Zn2SnAs3 in Cc
functional: r2SCAN+rVV10
G-modulus: 20.9 GPa
E-modulus: 56.6 GPa
Poisson's ratio σ: 0.35
density ρ: 5.52 g/cm3
B: 65.0 GPa
A_U: 0.89

LaSnSi in Cmcm
functional: r²SCAN
G-modulus: 35.4 GPa
E-modulus: 90.1 GPa
Poisson's ratio σ: 0.27
density ρ: 5.86 g/cm3
B: 64.5 GPa
A_U: 1.0

Cu2PdSiSe4 in I-42m
functional: r²SCAN
G-modulus: 17.9 GPa
E-modulus: 49.7 GPa
Poisson's ratio σ: 0.39
density ρ: 5.69 g/cm3
B: 74.0 GPa
A_U: 0.44

Sc4InN3 in P63/mmc
functional: r²SCAN
G-modulus: 105 GPa
E-modulus: 253 GPa

Sc3Ru3Ga2B in P-62m
functional: r²SCAN
G-modulus: 78.9 GPa
E-modulus: 202 GPa
Poisson's ratio σ: 0.28
density ρ: 7.25 g/cm3
B: 152 GPa
A_U: 0.06

ZnNiCr4O8 in Cm
functional: r2SCAN+U
G-modulus: 56.4 GPa
E-modulus: 154 GPa
Poisson's ratio σ: 0.37
density ρ: 5.28 g/cm3
B: 197 GPa
A_U: 1.8

Ba2PtO3 in Immm
functional: r²SCAN
G-modulus: 50 GPa
E-modulus: 128 GPa

Mg2Ni3In2 in R3m
functional: r²SCAN
G-modulus: 51.6 GPa
E-modulus: 132 GPa
Poisson's ratio σ: 0.28
density ρ: 6.72 g/cm3
B: 97.9 GPa
A_U: 0.10

MgCuAgAu in F-43m
functional: r²SCAN
G-modulus: 23.0 GPa
E-modulus: 64.4 GPa
Poisson's ratio σ: 0.40
density ρ: 10.3 g/cm3
B: 109 GPa
A_U: 23

Au4ZnIn2Sn3 in P3m1
functional: r²SCAN
G-modulus: 19.1 GPa
E-modulus: 53.1 GPa
Poisson's ratio σ: 0.39
density ρ: 10.5 g/cm3
B: 79.8 GPa

CrRhTe4 in P2/m
functional: r2SCAN+rVV10
G-modulus: 16.8 GPa
E-modulus: 45.1 GPa
Poisson's ratio σ: 0.34
density ρ: 7.36 g/cm3
B: 45.4 GPa
A_U: 1.7

Sc2VIr5B2 in P4/mbm
functional: r²SCAN
G-modulus: 121 GPa
E-modulus: 313 GPa
Poisson's ratio σ: 0.29
density ρ: 13.9 g/cm3
B: 252 GPa
A_U: 0.08